First-principles data

With HSE06 + spin-orbit coupling, we obtain for valence-band holes in B1 lead telluride a S at carrier concentration 1e+18 cm⁻³ and T = 900 K of 3 μV/K, a S at carrier concentration 1e+19 cm⁻³ and T = 900 K of 155 μV/K, a S at carrier concentration 1e+20 cm⁻³ and T = 900 K of 280 μV/K and a S at carrier concentration 1e+21 cm⁻³ and T = 900 K of 138 μV/K.
Calculations on mobile electrons in molybdenum trioxide (space group Cmcm, no. 63) with r²SCAN + spin-orbit coupling yield a S at carrier concentration 1e+18 cm⁻³ and T = 900 K of -719 μV/K, a S at carrier concentration 1e+19 cm⁻³ and T = 900 K of -521 μV/K, a S at carrier concentration 1e+20 cm⁻³ and T = 900 K of -324 μV/K and a S at carrier concentration 1e+21 cm⁻³ and T = 900 K of -133 μV/K.
With r²SCAN + spin-orbit coupling, we obtain for mobile electrons in SnCuLu (space group P63mc, no. 186) (remark: The undoped crystal's own electrons and holes change the coefficient by 10 μV/K or more up to 10²¹ per cm³ at 300 K, up to 10²¹ at 600 K and up to 10²¹ at 900 K, and the second set's often at heavier doping and lower temperature too. Those values hang on the overlap, and on giving electrons and holes the same relaxation time. r2SCAN can close a real gap. HSE06 gives these bands no gap) a S at carrier concentration 1e+18 cm⁻³ and T = 900 K of -29 μV/K, a S at carrier concentration 1e+19 cm⁻³ and T = 900 K of -29 μV/K, a S at carrier concentration 1e+20 cm⁻³ and T = 900 K of -30 μV/K and a S at carrier concentration 1e+21 cm⁻³ and T = 900 K of -31 μV/K.
With r²SCAN + spin-orbit coupling, we obtain for valence-band holes in lithium hexafluorophosphate (space group R-3, no. 148) (remark: The holes are so heavy that they may hop rather than move in bands, which the calculation assumes) a S at carrier concentration 1e+18 cm⁻³ and T = 900 K of 957 μV/K, a S at carrier concentration 1e+19 cm⁻³ and T = 900 K of 758 μV/K, a S at carrier concentration 1e+20 cm⁻³ and T = 900 K of 560 μV/K and a S at carrier concentration 1e+21 cm⁻³ and T = 900 K of 361 μV/K.
Calculations on holes in Sr2MgH6 (space group P-3m1) with r²SCAN + spin-orbit coupling yield a S at carrier concentration 1e+18 cm⁻³ and T = 900 K of 730 μV/K, a S at carrier concentration 1e+19 cm⁻³ and T = 900 K of 532 μV/K, a S at carrier concentration 1e+20 cm⁻³ and T = 900 K of 335 μV/K and a S at carrier concentration 1e+21 cm⁻³ and T = 900 K of 147 μV/K.
Calculations on valence-band holes in magnesium boron nitride (space group P4/mmm, no. 123) with HSE06 + spin-orbit coupling yield a S at carrier concentration 1e+18 cm⁻³ and T = 900 K of 787 μV/K, a S at carrier concentration 1e+19 cm⁻³ and T = 900 K of 606 μV/K, a S at carrier concentration 1e+20 cm⁻³ and T = 900 K of 408 μV/K and a S at carrier concentration 1e+21 cm⁻³ and T = 900 K of 211 μV/K.
With HSE06 + spin-orbit coupling, we obtain for valence-band holes in SnBS3 (space group P21/c, no. 14) a S at carrier concentration 1e+18 cm⁻³ and T = 900 K of 776 μV/K, a S at carrier concentration 1e+19 cm⁻³ and T = 900 K of 578 μV/K, a S at carrier concentration 1e+20 cm⁻³ and T = 900 K of 380 μV/K and a S at carrier concentration 1e+21 cm⁻³ and T = 900 K of 186 μV/K.
With r²SCAN + spin-orbit coupling, we obtain for holes in Ag2HgSI2 (space group Cmc21) a S at carrier concentration 1e+18 cm⁻³ and T = 900 K of 733 μV/K, a S at carrier concentration 1e+19 cm⁻³ and T = 900 K of 535 μV/K, a S at carrier concentration 1e+20 cm⁻³ and T = 900 K of 339 μV/K and a S at carrier concentration 1e+21 cm⁻³ and T = 900 K of 157 μV/K.
With HSE06 + spin-orbit coupling, we obtain for valence-band holes in GeRuSe (space group Pmn21, no. 31) a S at carrier concentration 1e+18 cm⁻³ and T = 900 K of 685 μV/K, a S at carrier concentration 1e+19 cm⁻³ and T = 900 K of 611 μV/K, a S at carrier concentration 1e+20 cm⁻³ and T = 900 K of 415 μV/K and a S at carrier concentration 1e+21 cm⁻³ and T = 900 K of 227 μV/K.
Calculations on holes in MgZnSe2 (space group R3m) with HSE06 + spin-orbit coupling yield a S at carrier concentration 1e+18 cm⁻³ and T = 900 K of 702 μV/K, a S at carrier concentration 1e+19 cm⁻³ and T = 900 K of 504 μV/K, a S at carrier concentration 1e+20 cm⁻³ and T = 900 K of 311 μV/K and a S at carrier concentration 1e+21 cm⁻³ and T = 900 K of 144 μV/K.
Calculations on holes in Li4SrP2 (space group R-3m) with r²SCAN + spin-orbit coupling yield a S at carrier concentration 1e+18 cm⁻³ and T = 900 K of 667 μV/K, a S at carrier concentration 1e+19 cm⁻³ and T = 900 K of 471 μV/K, a S at carrier concentration 1e+20 cm⁻³ and T = 900 K of 277 μV/K and a S at carrier concentration 1e+21 cm⁻³ and T = 900 K of 111 μV/K.
With r²SCAN + spin-orbit coupling, we obtain for holes in SrCrO4 (space group P21/c) (remark: The holes are so heavy that they may hop rather than move in bands, which the calculation assumes) a S at carrier concentration 1e+18 cm⁻³ and T = 900 K of 843 μV/K, a S at carrier concentration 1e+19 cm⁻³ and T = 900 K of 645 μV/K, a S at carrier concentration 1e+20 cm⁻³ and T = 900 K of 446 μV/K and a S at carrier concentration 1e+21 cm⁻³ and T = 900 K of 249 μV/K.
Calculations on holes in Cd2Sn2Sb3P (space group C2) with r²SCAN + spin-orbit coupling (remark: The undoped crystal's own electrons and holes change the coefficient by 10 μV/K or more up to 10¹⁸ per cm³ at 300 K, up to 10¹⁹ at 600 K and up to 10²⁰ at 900 K, and the second set's often at heavier doping and lower temperature too. Those values, of which some even have their sign reversed, hang on the gap, and on giving electrons and holes the same relaxation time. r2SCAN usually makes a gap too narrow. HSE06 gives these bands a gap of 0.26 eV) yield a S at carrier concentration 1e+18 cm⁻³ and T = 900 K of -63 μV/K, a S at carrier concentration 1e+19 cm⁻³ and T = 900 K of 69 μV/K, a S at carrier concentration 1e+20 cm⁻³ and T = 900 K of 198 μV/K and a S at carrier concentration 1e+21 cm⁻³ and T = 900 K of 89 μV/K.
With HSE06 + spin-orbit coupling, we obtain for valence-band holes in Ge3SeS2 (space group P21/m, no. 11) a S at carrier concentration 1e+18 cm⁻³ and T = 900 K of 402 μV/K, a S at carrier concentration 1e+19 cm⁻³ and T = 900 K of 419 μV/K, a S at carrier concentration 1e+20 cm⁻³ and T = 900 K of 231 μV/K and a S at carrier concentration 1e+21 cm⁻³ and T = 900 K of 83 μV/K.
Calculations on mobile electrons in Li5SbO5 (space group C2/m, no. 12) with HSE06 + spin-orbit coupling yield a S at carrier concentration 1e+18 cm⁻³ and T = 900 K of -561 μV/K, a S at carrier concentration 1e+19 cm⁻³ and T = 900 K of -364 μV/K and a S at carrier concentration 1e+20 cm⁻³ and T = 900 K of -178 μV/K.
With HSE06 + spin-orbit coupling, we obtain for valence-band holes in Ba3BN3 (space group P4/mmm, no. 123) a S at carrier concentration 1e+18 cm⁻³ and T = 900 K of 748 μV/K, a S at carrier concentration 1e+19 cm⁻³ and T = 900 K of 554 μV/K, a S at carrier concentration 1e+20 cm⁻³ and T = 900 K of 361 μV/K and a S at carrier concentration 1e+21 cm⁻³ and T = 900 K of 193 μV/K.
With HSE06 + spin-orbit coupling, we obtain for valence-band holes in tantalum pentoxide (space group Pmma, no. 51) a S at carrier concentration 1e+18 cm⁻³ and T = 900 K of 751 μV/K, a S at carrier concentration 1e+19 cm⁻³ and T = 900 K of 553 μV/K, a S at carrier concentration 1e+20 cm⁻³ and T = 900 K of 357 μV/K and a S at carrier concentration 1e+21 cm⁻³ and T = 900 K of 183 μV/K.
With HSE06 + spin-orbit coupling, we obtain for holes in Sr2Al2GeO7 (space group P21) (remark: The holes are so heavy that they may hop rather than move in bands, which the calculation assumes) a S at carrier concentration 1e+18 cm⁻³ and T = 900 K of 813 μV/K, a S at carrier concentration 1e+19 cm⁻³ and T = 900 K of 615 μV/K, a S at carrier concentration 1e+20 cm⁻³ and T = 900 K of 417 μV/K and a S at carrier concentration 1e+21 cm⁻³ and T = 900 K of 218 μV/K.
Calculations on mobile electrons in Bi4As2S3 (space group P-3m1, no. 164) with HSE06 + spin-orbit coupling yield a S at carrier concentration 1e+20 cm⁻³ and T = 900 K of -91 μV/K.
Calculations on mobile electrons in TlI-type tin monosulfide with HSE06 + spin-orbit coupling yield a S at carrier concentration 1e+18 cm⁻³ and T = 900 K of -167 μV/K, a S at carrier concentration 1e+19 cm⁻³ and T = 900 K of -310 μV/K and a S at carrier concentration 1e+20 cm⁻³ and T = 900 K of -156 μV/K.
Calculations on valence-band holes in B-vanadium pentoxide (space group C2/c, no. 15) with HSE06 + spin-orbit coupling yield a S at carrier concentration 1e+18 cm⁻³ and T = 900 K of 803 μV/K, a S at carrier concentration 1e+19 cm⁻³ and T = 900 K of 605 μV/K, a S at carrier concentration 1e+20 cm⁻³ and T = 900 K of 409 μV/K and a S at carrier concentration 1e+21 cm⁻³ and T = 900 K of 226 μV/K.
With HSE06 + spin-orbit coupling, we obtain for mobile electrons in RhNaRb2F6 (space group Fm-3m, no. 225) a S at carrier concentration 1e+18 cm⁻³ and T = 900 K of -791 μV/K, a S at carrier concentration 1e+19 cm⁻³ and T = 900 K of -593 μV/K, a S at carrier concentration 1e+20 cm⁻³ and T = 900 K of -394 μV/K and a S at carrier concentration 1e+21 cm⁻³ and T = 900 K of -197 μV/K.
Calculations on mobile electrons in hafnium oxysulfide (space group P213, no. 198) with HSE06 + spin-orbit coupling yield a S at carrier concentration 1e+18 cm⁻³ and T = 900 K of -762 μV/K, a S at carrier concentration 1e+19 cm⁻³ and T = 900 K of -564 μV/K, a S at carrier concentration 1e+20 cm⁻³ and T = 900 K of -366 μV/K and a S at carrier concentration 1e+21 cm⁻³ and T = 900 K of -174 μV/K.
With r²SCAN + spin-orbit coupling, we obtain for mobile electrons in ordered Ba0.25Sr0.75O (space group Cmmm, no. 65) a S at carrier concentration 1e+18 cm⁻³ and T = 900 K of -655 μV/K, a S at carrier concentration 1e+19 cm⁻³ and T = 900 K of -457 μV/K, a S at carrier concentration 1e+20 cm⁻³ and T = 900 K of -265 μV/K and a S at carrier concentration 1e+21 cm⁻³ and T = 900 K of -104 μV/K.